Calculated properties

[r²SCAN] Cr2Si [Immm]: atomic volume = 12.7 Å3/atom
[r2SCAN+rVV10] P4/nmm WO3(001) on I4/mcm Ba3SiO5(001): work of interfacial separation = 0.692 J m-2, closest atomic contact across the interface = 2.78 Å